Calculated properties

| Compound | Space group | Method | Result |
|---|---|---|---|
| La2Mg4NiRu | Amm2 | r2SCAN | interband imaginary permittivity ε″ at 3 eV 12; interband imaginary permittivity ε″ at 5 eV 4.3 |
| Ti3N2 | R-3c | r2SCAN | interband imaginary permittivity ε″ at 0.5 eV 69; interband imaginary permittivity ε″ at 0.75 eV 42; interband imaginary permittivity ε″ at 1 eV 32; interband imaginary permittivity ε″ at 1.25 eV 23; interband imaginary permittivity ε″ at 1.5 eV 19; interband imaginary permittivity ε″ at 2 eV 20 |
| Pd9In2Sb | P4/mmm | r2SCAN | interband imaginary permittivity ε″ at 0.5 eV 45; interband imaginary permittivity ε″ at 0.75 eV 38; interband imaginary permittivity ε″ at 1 eV 41; interband imaginary permittivity ε″ at 1.25 eV 42; interband imaginary permittivity ε″ at 1.5 eV 43; interband imaginary permittivity ε″ at 2 eV 27 |
| Pt7Sb | #225 | r2SCAN | interband imaginary permittivity ε″ at 3 eV 16; interband imaginary permittivity ε″ at 5 eV 7.6 |
| ZnZr4S8 | #166 | r2SCAN | interband imaginary permittivity ε″ at 0.5 eV 10; interband imaginary permittivity ε″ at 0.75 eV 11; interband imaginary permittivity ε″ at 1 eV 4.3; interband imaginary permittivity ε″ at 1.25 eV 3.4; interband imaginary permittivity ε″ at 1.5 eV 1.7; interband imaginary permittivity ε″ at 2 eV 1.1 |
| LaPdBi2 | #139 | r2SCAN+rVV10 | interband imaginary permittivity ε″ at 3 eV 12; interband imaginary permittivity ε″ at 5 eV 7.8 |
| BaCa2Ag3 | #123 | r2SCAN | interband imaginary permittivity ε″ at 0.5 eV 65; interband imaginary permittivity ε″ at 0.75 eV 17; interband imaginary permittivity ε″ at 1 eV 11; interband imaginary permittivity ε″ at 1.25 eV 5.4; interband imaginary permittivity ε″ at 1.5 eV 7.5; interband imaginary permittivity ε″ at 2 eV 10 |
| Ca6PdPt5 | Cmmm | r2SCAN | interband imaginary permittivity ε″ at 0.5 eV 51; interband imaginary permittivity ε″ at 0.75 eV 41; interband imaginary permittivity ε″ at 1 eV 52; interband imaginary permittivity ε″ at 1.25 eV 54; interband imaginary permittivity ε″ at 1.5 eV 34; interband imaginary permittivity ε″ at 2 eV 12 |